Within HSE06+D3, In4Sb4SeS3 [Cm] is found to have a unit cell volume of 769.7 Å³ and a number of formula units Z of 2.
LuCu3P2 [P-3m1] was studied in rev-vdW-DF2, where its unit cell volume equals 87.08 Å³ and its number of atoms in the cell equals 6.
Within r2SCAN+rVV10, ZrMo2SiC4 [P3m1] is found to have a unit cell volume of 102.6 Å³ and a number of atoms in the cell of 8.
Within SCAN, Hf5C2N3 [R-3m] is found to have a unit cell volume (hexagonal axes, 30 atoms) of 352.1 Å³.
InBP2 [P-4m2] was studied in PET-OMat-S (machine-learned potential), where its unit cell volume equals 72.17 Å³, its number of formula units Z equals 1 and its volume per atom equals 18.04 Å³.
Within r2SCAN+rVV10, Fr2HgO2 [I4/mmm] is found to have a unit cell volume of 290.9 Å³ and a number of formula units Z of 2.
BiIr2O7 [P21/c] was studied in r2SCAN+rVV10, where its unit cell volume equals 465.2 Å³ and its number of atoms in the cell equals 40.
LaNi5P3 [Cmcm] was studied in GGA-PBE, where its unit cell volume (Z = 4) equals 492.1 Å³.
NBT [R3] was studied in DFT-LDA, where its unit cell volume (hexagonal axes) equals 338.1 Å³ and its number of formula units Z equals 3.
ScAlGe [P21/m] was studied in r²SCAN, where its unit cell volume equals 107.3 Å³ and its number of formula units Z equals 2.
Within AM05, SrGaSi [P-6m2] is found to have a unit cell volume of 69.86 Å³ and a number of atoms in the cell of 3.
CaTiPt2In [I-4m2] was studied in HISS, where its unit cell volume equals 206.6 Å³ and its number of atoms in the cell equals 10.
monoclinic zirconium oxide was studied in rMS-RPBEl, where its unit cell volume equals 144.6 Å³, its number of formula units Z equals 4 and its volume per atom equals 12.05 Å³.
HoCu3Cl6 [P31m] was studied in r²SCAN, where its unit cell volume (10 atoms) equals 238.1 Å³.
Mn4CoSiB2 [C2/m] was studied in r²SCAN, where its unit cell volume equals 322.6 Å³, its number of atoms in the cell equals 32 and its volume per atom equals 10.08 Å³.
Ge2TeSe [R3m] was studied in r2SCAN+rVV10, where its unit cell volume (hexagonal axes, 12 atoms) equals 321.8 Å³.
CaPt2GeSi [P4/nmm] was studied in MS1, where its unit cell volume equals 179.4 Å³ and its number of atoms in the cell equals 10.
HfV2N [Cmmm] was studied in BLYP, where its unit cell volume equals 110.1 Å³ and its number of formula units Z equals 2.
Within r²SCAN, In4SbPBi2 [I-4] is found to have a unit cell volume of 544.9 Å³, a number of formula units Z of 2 and a volume per atom of 34.05 Å³.
Within r²SCAN, Ta13Sn3 [Amm2] is found to have a unit cell volume of 597.8 Å³ and a number of atoms in the cell of 32.
HfSiO4 [Cmmm] was studied in TM, where its unit cell volume equals 121.8 Å³ and its number of formula units Z equals 2.
CuAl2O4 [Fd-3m] was studied in r²SCAN, where its unit cell volume equals 525.8 Å³, its number of atoms in the cell equals 56 and its volume per atom equals 9.390 Å³.
olivine-type Mg2SiSe4 was studied in r²SCAN, where its unit cell volume (28 atoms) equals 656.6 Å³.
TiSi2O6 [C2] was studied in GGA-PBE, where its unit cell volume (Z = 2) equals 276.8 Å³.